Crystal  Space group  Method  Result
Pb₄FeRuTa₂O₁₂  I4/mmm, #139  PET-OMat-S (machine-learned potential)  volume of the unit cell (Z = 2) 529.0 Å³
BaLi₃  Pmmm, #47  DFT (r2SCAN)  volume of the unit cell (Z = 1) 128.5 Å³
SnHgS2  P-3m1  DFT (r2SCAN)  unit cell volume (Z = 1) 106.9 Å³
6H-SiC  P6₃mc, #186  PET-OMat-S (machine-learned potential)  unit cell volume 125.8 Å³; number of formula units Z 6